Simulation summary

Formula; Symmetry; Case; Method; Density of electronic states g(E) within roughly 0.4 eV on either side of the Fermi level [states/eV per atom]
Mg4CaBa5; No. 123; Ag replacing Mg (site 2 of 2), 1 of 16 replaced; BEEF-vdW; 1.111